Simulation summary

According to golden rule with model ε(q) on k·p from HSE with spin-orbit coupling, exact exchange interpolated by composition, GaInAs2 under +2% strain has a log10 of the direct hole Auger coefficient Cp of -27.65 cm⁶/s.